First-principles data

Task: estimate the HSE06 result for CuH2C10O4F12 [P-1].
Answer: magnitude of the largest Cu magnetic moment within atomic spheres 0.74 μB

Q: What does HSE06 give for Eu2NiMnO6 [P21/c]?
A: The magnitude of the largest Eu magnetic moment within atomic spheres is 5.91 μB, the magnitude of the largest Mn magnetic moment within atomic spheres is 2.71 μB and the magnitude of the largest Ni magnetic moment within atomic spheres is 1.67 μB.

Task: estimate the HSE06 result for LiNiO2 [C2/m].
Answer: magnitude of the largest Ni magnetic moment within atomic spheres 0.89 μB and magnitude of the largest O magnetic moment within atomic spheres 0.12 μB

Q: What does HSE06 give for Sr2FeAmO6 [Fm-3m]?
A: The magnitude of the largest Am magnetic moment within atomic spheres is 4.15 μB and the magnitude of the largest Fe magnetic moment within atomic spheres is 3.92 μB.

Task: estimate the HSE06 result for Sr2AlO4 [I4/mmm].
Answer: magnitude of the largest O magnetic moment within atomic spheres 0.24 μB

Q: What does HSE06 give for CuMnBr5 [C2/c]?
A: The magnitude of the largest Mn magnetic moment within atomic spheres is 4.04 μB, the magnitude of the largest Cu magnetic moment within atomic spheres is 0.56 μB and the magnitude of the largest Br magnetic moment within atomic spheres is 0.15 μB.

Q: What does HSE06 give for Al2VO5 [Cmcm]?
A: The magnitude of the largest V magnetic moment within atomic spheres is 0.78 μB.

Q: What does HSE06 give for K2CuZnF6 [P4/mmm]?
A: The magnitude of the largest Cu magnetic moment within atomic spheres is 0.85 μB.

Task: estimate the HSE06 result for Co(H2PO2)Cl·H2O [Pbca].
Answer: magnitude of the largest Co magnetic moment within atomic spheres 2.62 μB

Task: estimate the HSE06 result for PbMnIrO6 [P-31c].
Answer: magnitude of the largest Mn magnetic moment within atomic spheres 2.65 μB, magnitude of the largest Ir magnetic moment within atomic spheres 1.12 μB and magnitude of the largest O magnetic moment within atomic spheres 0.19 μB

Task: estimate the HSE06 result for Sr3Fe2ScO9 [P-3m1].
Answer: magnitude of the largest Fe magnetic moment within atomic spheres 3.19 μB

Q: What does HSE06 give for RbFe(SO4)2 [C2/m]?
A: The magnitude of the largest Fe magnetic moment within atomic spheres is 4.09 μB.

Q: What does HSE06 give for NaAgCrCl6 [C2]?
A: The magnitude of the largest Cr magnetic moment within atomic spheres is 2.73 μB, the magnitude of the largest Ag magnetic moment within atomic spheres is 0.42 μB and the magnitude of the largest Cl magnetic moment within atomic spheres is 0.13 μB.

Q: What does HSE06 give for ordered MnI1.5Br0.5 [P3m1]?
A: The magnitude of the largest Mn magnetic moment within atomic spheres is 4.62 μB.

Q: What does HSE06 give for PbMnInBr5 [C2/c]?
A: The magnitude of the largest Mn magnetic moment within atomic spheres is 4.43 μB.

Task: estimate the HSE06 result for Ni2NbBO6 [Pnma].
Answer: magnitude of the largest Ni magnetic moment within atomic spheres 1.71 μB